Task: estimate the rev-vdW-DF2 result for CuAu-ordered Ga0.5Al0.5As (space group P-4m2, tetragonal) (ε_biax = +2.4% in the (110) plane, all other strains zero).
Answer: strain energy per atom 11.66 meV atom⁻¹ and ⟨σ_∥⟩ (tension positive) 3.249 GPa